Crystal	Symmetry	Method	Result
La3Co4P4	Immm	DFT-r2SCAN	volume of the unit cell 376.4 Å³; number of atoms in the cell 22; volume per atom 17.11 Å³
KLiCdS2	No. 119	r2SCAN+rVV10	volume of the conventional unit cell 227.3 Å³; number of formula units Z 2
CdHgSe2	Pmn21	DFT-r2SCAN	cell volume 233.7 Å³; number of formula units Z 2
Ta5Mn	No. 123	DFT-r2SCAN	unit cell volume (Z = 1) 100.6 Å³
Ti3NbIr4Co4	No. 44	DFT-PBEsol	unit-cell volume (Z = 2) 312.7 Å³; volume per atom 13.03 Å³
Sc2PC	No. 166	DFT-HSE06	unit cell volume (hexagonal axes, 12 atoms) 185.4 Å³
Ba4Cl5F3	No. 215	DFT-PBEsol	cell volume (Z = 1) 329.4 Å³
HfSnO4	No. 18	r2SCANh	unit-cell volume (Z = 2) 143.5 Å³
Ca3AlSb3	No. 62	r2SCAN+rVV10	unit cell volume (28 atoms) 820.1 Å³
Ba2AsF	No. 61	HSE06+D3	unit cell volume (Z = 8) 929.9 Å³; volume per atom 29.06 Å³
Sn3GeTe4	No. 156	rVV10	volume of the conventional unit cell 285.2 Å³; number of formula units Z 1
Al4PAs3	No. 25	r2SCAN+D3(BJ)	unit cell volume 175.6 Å³; number of formula units Z 1; volume per atom 21.95 Å³
copper monoselenide	No. 131	PBEsol+D3	volume of the unit cell 79.32 Å³; number of formula units Z 2
Rb4ZnP2	No. 166	DFT-PBEsol	volume of the conventional unit cell (hexagonal axes) 778.9 Å³; number of formula units Z 3
Mg3Zn3S2Te4	No. 8	PET-MAD-S 1.6 (machine-learned potential)	unit cell volume (24 atoms) 656.9 Å³
BaMgGe	Pnma	DFT-HSE06	cell volume V (12 atoms) 340.0 Å³